Calculated properties

Q: What does r²SCAN+rVV10 give for cubic Ba3BiO [Pm-3m, #221]?
A: The constant-volume heat capacity at 50 K is 71.5 J/(mol K), the constant-volume heat capacity at 100 K is 100.5 J/(mol K), the constant-volume heat capacity at 200 K is 116.5 J/(mol K), the constant-volume heat capacity at 298 K is 121.0 J/(mol K), the constant-volume heat capacity at 600 K is 123.5 J/(mol K) and the constant-volume heat capacity at 1000 K is 124.5 J/(mol K).

Task: estimate the DFT-r2SCAN result for monoclinic Sr2Ir2Ga2B [C2/m, #12].
Answer: E_hull 0.0 meV per atom, E_coh 4.91 eV atom⁻¹, density of states at the Fermi energy 0.44 per eV per atom, band-structure Sommerfeld coefficient γ_band 7.21 mJ/(mol K²), crystal density 8.03 g cm⁻³ and energy of formation including the spin-orbit interaction -0.656 eV atom⁻¹